Computed values

Compound, Space group, Functional, Result
Pb₃SnO₄, "Pmm2, #25", rev-vdW-DF2, unit cell volume (8 atoms) 158.3 Å³; volume per atom 19.78 Å³
MgZn₃Si₄N₈, "P1, #1", BLYP, cell volume 175.7 Å³; number of atoms in the cell 16; volume per atom 10.98 Å³
Sr₂GeSe₂S₂, "Ama2, #40", r²SCAN+rVV10, unit-cell volume 747.0 Å³; number of atoms in the cell 28
Li₂FeNiF₆, "P1̄, #2", PBE+U, unit cell volume (Z = 1) 111.0 Å³
jalpaite (Ag₃CuS₂), -, r²SCANh, unit cell volume (Z = 8) 889.0 Å³
rock salt gallium nitride, "Fm3̄m, #225", r²SCAN, unit-cell volume (Z = 4) 75.35 Å³
PtNiSi₂, "Pmn2₁, #31", MACE-MPA-0 (machine-learned potential), unit-cell volume 110.4 Å³; number of atoms in the cell 8
BeHg2Zn2Te5, R3m, PBEsol+D3(BJ), "unit cell volume (hexagonal axes, Z = 3) 848.2 Å³"
NbAu, "Cmme, #67", r²SCAN, unit cell volume 141.3 Å³; number of formula units Z 4
TlBrF, "Pm, #6", r²SCAN+rVV10, unit-cell volume 147.5 Å³; number of formula units Z 2
Fe₁₅Si₈O₃₂, "C2/m, #12", r²SCAN+U, unit cell volume (110 atoms) 1107 Å³
In₅As₄Sb, "I4̄, #82", r²SCAN, cell volume 595.0 Å³; number of formula units Z 2
V₄GaGeC₂, "P6̄m2, #187", MACE-MPA-0 (machine-learned potential), cell volume V 94.83 Å³; number of formula units Z 1; volume per atom 11.85 Å³
TiAu₂Ga, "P4/mmm, #123", MACE-MPA-0 (machine-learned potential), cell volume (Z = 1) 68.54 Å³
Ag₈Ge, "I4/mmm, #139", PBEsol, volume of the conventional unit cell (18 atoms) 300.6 Å³
GaSe, C2/m, PET-MAD-S 1.6+D3(BJ) (machine-learned potential), cell volume (Z = 4) 200.9 Å³